compound  symmetry  theory  result
cubic Sn3As4  P-43m  TPSS  conventional cell volume 197.1 Å³; number of atoms in the cell 7
monoclinic K3Zn2FeF9  C2/m  r2SCAN+U  volume of the conventional unit cell 405.0 Å³; number of atoms in the cell 30
tetragonal CuO  P4/nmm  LDA  volume of the conventional unit cell (Z = 2) 43.75 Å³
Zr4NiBi2  I4/mcm  PBEsol  cell volume (Z = 4) 624.0 Å³
orthorhombic HgScAu2Si2  Amm2  PBEsol  unit cell volume (12 atoms) 214.3 Å³
RbKBaSnI6  R3  SCAN0  volume of the conventional unit cell (hexagonal axes, Z = 3) 1487 Å³
trigonal AgAl3  P-3m1  PBE+D3(BJ)  cell volume (4 atoms) 64.23 Å³
NiAs-type MgS  -  r2SCAN-L  volume of the unit cell (Z = 2) 69.34 Å³